Simulation summary

LaSb3O9 (#63)
functional: r²SCAN+rVV10
cell volume V: 682.8 Å³
number of atoms in the cell: 52

Nb3NiZn (#107)
functional: DFT (PBE)
unit cell volume: 159.8 Å³
number of formula units Z: 2
volume per atom: 15.98 Å³

Ca2Si3 (#71)
functional: MACE-MPA-0 (machine-learned potential)
unit cell volume (10 atoms): 206.1 Å³

Pt2RhSi (#12)
functional: r2SCAN meta-GGA
unit-cell volume: 228.8 Å³
number of formula units Z: 4

CoNi2Si (#225)
functional: DFT (PBEsol)
volume of the unit cell (Z = 4): 167.7 Å³
volume per atom: 10.48 Å³

Ti2SnMoS8 (C2/m)
functional: GFN1-xTB (tight binding)
unit cell volume (Z = 2): 452.4 Å³

TaTiVMo5 (#107)
functional: r2SCAN meta-GGA
unit-cell volume (Z = 2): 248.4 Å³

pyrite-type rhodium diselenide (#205)
functional: DFT (PBEsol)
remark: doubtful
cell volume V: 215.0 Å³
number of formula units Z: 4

Ga3AlAs4 (P3m1)
functional: r2SCAN meta-GGA
volume of the unit cell: 182.4 Å³
number of atoms in the cell: 8

BaIr4Ge6 (#121)
functional: DFT (PBEsol)
volume of the conventional unit cell (Z = 2): 403.3 Å³

BaSr4Au (#15)
functional: r2SCAN meta-GGA
unit cell volume (24 atoms): 1227 Å³
volume per atom: 51.11 Å³

Ag6BiSbTe4Se4 (P1)
functional: DFT (PBEsol)
volume of the unit cell (16 atoms): 472.4 Å³
volume per atom: 29.53 Å³

GeZr3C3Sn (#38)
functional: HSE06 hybrid DFT
volume of the unit cell (Z = 2): 301.0 Å³

KRhS2 (#166)
functional: DFT (PBE)
unit cell volume (hexagonal axes, Z = 3): 243.8 Å³

MgHg3S3Se (#160)
functional: DFT-LDA
unit cell volume (hexagonal axes): 591.4 Å³
number of formula units Z: 3
volume per atom: 24.64 Å³

TaZrN2 (#187)
functional: PET-MAD-S 1.6 (machine-learned potential)
cell volume: 44.80 Å³
number of formula units Z: 1

Nb3In (#123)
functional: r2SCAN meta-GGA
cell volume V (4 atoms): 75.40 Å³

CaAuAs (#187)
functional: PBEsol+D3(BJ)
cell volume (Z = 1): 63.11 Å³

Cs4Na4Po3Te (I4mm)
functional: r2SCAN meta-GGA
cell volume V: 1025 Å³
number of atoms in the cell: 24

MoMn4OsZn2C (#47)
functional: r2SCAN meta-GGA
unit cell volume (9 atoms): 117.8 Å³

SnTiO2Se (#25)
functional: SevenNet-0 (machine-learned potential)
unit cell volume (Z = 1): 89.90 Å³
volume per atom: 17.98 Å³

LaY2Cd (#25)
functional: r2SCAN meta-GGA
conventional cell volume (4 atoms): 122.7 Å³

Ba2CdAs2 (#36)
functional: r²SCAN+rVV10
volume of the conventional unit cell (20 atoms): 645.2 Å³

Y3Zn2In (#123)
functional: HSE06 hybrid DFT
unit cell volume: 145.1 Å³
number of formula units Z: 1